DFT results

ScInSe2 in R-3m was studied in hybrid DFT (HSE06), where its cell volume (hexagonal axes, 12 atoms) equals 307.6 Å³.

Within DFT (PBEsol), BGaP2 in P-4m2 is found to have a volume of the unit cell of 61.87 Å³ and a number of formula units Z of 1.